Hf2ZrIr6Pt3 [C2/m]
functional: DFT-LDA
density of states within about 0.4 eV of the Fermi energy: 0.537 states/eV per atom

Zn5Co [P-62m]
functional: r2SCAN meta-GGA
net magnetization: 0.0 Bohr magnetons per atom

chromium difluoride dioxide (CrO2F2) [P21/c]
functional: r2SCAN+rVV10
distance to the convex hull: 115 meV atom⁻¹
cohesive energy Ec: 4.27 eV atom⁻¹
ρ: 3.31 g/cc

IrNi3Mg2 [R-3m]
functional: r2SCAN meta-GGA
unscreened plasma frequency: 4.07 eV
√⟨v_F²⟩: 3.38 ×10⁵ m/s
resistivity–mean free path product (ρλ): 11.1 ×10⁻¹⁶ Ω m²
ωp,min: 3.78 eV
largest intraband plasma frequency: 4.59 eV
ρλ product along the best axis: 9.18 ×10⁻¹⁶ Ω m²

RbEuO2 [R-3m]
functional: HSE06 hybrid DFT
calculated direct band gap: 3.56 eV

TiGe7O16 [Cmmm]
functional: r2SCAN meta-GGA
modulus of rigidity (G): 144 GPa
Young's modulus of elasticity: 362 GPa

IrLaSe2S [Pnma]
functional: HSE06+D3
calculated direct band gap: 1.43 eV
calculated E_gap with SO coupling: 1.33 eV
ρ: 8.54 g/cc
decomposition energy ΔEd (compound minus competing phases): -10 meV atom⁻¹

TlGdW2O8 [C2/c]
functional: r2SCAN meta-GGA
enthalpy of formation: -2.6 eV atom⁻¹

AlAgI4 [I-4]
functional: r2SCAN+rVV10
energy offset between the first and second valence bands: 0.00 eV

LaPt [Pnma]
functional: r2SCAN meta-GGA
remark: another defect is cheaper
minimum anti-site pair energy: 5.27 eV

Tl(IO3)(SeO4) [P-1]
functional: r2SCAN+rVV10
ρ: 5.92 g/cc
decomposition energy ΔEd (compound minus competing phases): 15 meV atom⁻¹
cohesive energy Ec: 3.24 eV atom⁻¹

MnCs4Sb2Br12 [R-3m]
functional: r2SCAN+U+rVV10
volume: 35 Å³/atom

ScNaP2S6 [Fdd2]
functional: HSE06 hybrid DFT
high-frequency dielectric constant: 4.04
n: 2.01
optical anisotropy Δn: 0.267
R (below Eg): 0.113
optical polarizability: 30.5 Å³ per formula unit

Al2RhFe [P-3m1]
functional: r2SCAN+DMFT at 600 K with a fixed double counting
magnetic-ion contribution to the states at the poorer edge of the DMFT gap (0 if there is no gap or a wide band sets it): 0.00 %

AuNbZr2N [P4/mmm]
functional: MACE-MPA-0 (machine-learned potential)
lowest zone-centre optic mode frequency (negative when imaginary): 71.78 cm^-1

Mo2WTe2S4 [P3m1]
functional: r2SCAN+rVV10
mean atoms-in-molecules (AIM) charge on W: 1.49 e
mean atoms-in-molecules (AIM) charge on Mo: 0.96 e
mean atoms-in-molecules (AIM) charge on Te: -0.27 e
mean atoms-in-molecules (AIM) charge on S: -0.72 e

PuMgCsF6 [Imma]
functional: r2SCAN+U
F 2p electron count per atom (filled states): 5.7
DOS-weighted average of E − E_VBM over occupied F 2p states: -4.80 eV

Sn3U [P4/mmm]
functional: TM
net magnetization: 0.0 Bohr magnetons per atom

WNbS4 [P1], neutral W vacancy (V_W), calculated in a cell of 36 atoms
functional: r2SCAN+D3(BJ)
average outward displacement of the defect's nearest neighbors: 0.048 Å
largest displacement magnitude among host-lattice atoms: 0.112 Å

Nb5Zr2 [R-3m]
functional: optB88-vdW
density of states within about 0.2 eV of the Fermi energy: 1.750 states/eV per atom

Ga3Pt12Co [P4/mmm]
functional: r2SCAN meta-GGA
volume magnetization μ0M: 0.18 T
spin polarization ratio at the Fermi level: 10 %

PuMgCsSe3 [Cmcm]
functional: r2SCAN+rVV10
EFG tensor eigenvalue Vzz for Cs: 3.87 ×10²¹ V/m²
asymmetry parameter of the electric field gradient at Cs: 0.01
unsigned quadrupole coupling constant (QCC) of Cs: 0.321 MHz
highest Cs NQR frequency: 0.069 MHz
EFG tensor eigenvalue Vzz for Mg: -1.29 ×10²¹ V/m²
asymmetry parameter of the electric field gradient at Mg: 0.34

bilayer LuBiTe3
functional: r2SCAN+rVV10
remark: this method failed a lab check: work of separation
work of separation: 0.286 J m-2

Ti3MgO6, (11-20)-oriented film, ~8 Å thick, indexed on the ordered crystal's axes, outermost O replaced by Se
functional: DFT (PBEsol)
electron affinity χ: 4.9 eV

Ga5AgSe4S4 [P-42m], at 600 kelvin
functional: r2SCAN meta-GGA
phonon frequency below which 50% of the heat is carried: 34 cm^-1
phonon frequency below which 90% of the heat is carried: 99 cm^-1

Bi2Sc6Sb3Te [C2/m]
functional: r2SCAN+rVV10
ρλ product along the least favorable axis: 36.1 ×10⁻¹⁶ Ω m²

PdNi3La2Si4 [P-4m2]
functional: r2SCAN meta-GGA
remark: metallic, and in good metals electrons carry most of the heat
B/G: 2.06
longitudinal speed of sound: 5.63 km s⁻¹
S-wave velocity VS: 3.05 km s⁻¹
mean sound velocity vm: 3.41 km s⁻¹
Debye temperature θD: 398 K
minimum lattice thermal conductivity κ_min: 1.0 W/m-K

PdAu3In3Sn3 [P3m1]
functional: r2SCAN meta-GGA
average Bader volume per Pd atom: 20.8 Å^3
average Bader volume per Au atom: 25.1 Å^3
average Bader volume per In atom: 21.3 Å^3
average Bader volume per Sn atom: 23.1 Å^3

Cr3SbP6O24 [P1]
functional: r2SCAN+U
P–O nearest-neighbor distance: 1.51 Å
Cr–O nearest-neighbor distance: 1.82 Å
Sb–O nearest-neighbor distance: 1.95 Å

AlNi2B2 [Cmmm]
functional: r2SCAN meta-GGA
density of states within about 0.4 eV of the Fermi energy: 0.236 states/eV per atom

Ga2Pt2Sr [P4/nmm]
functional: r2SCAN meta-GGA
N(EF) with SOC: 0.46 per eV per atom

MgB2N2 [R-3m]
functional: r2SCAN meta-GGA
enthalpy of formation: -0.7 eV atom⁻¹